| formula | space group | functional | unit cell volume (10 atoms) [Å³] |
|---|---|---|---|
| Ir4NiCu5 | P3m1, trigonal | MACE-MPA-0 (machine-learned potential) | 131.1 |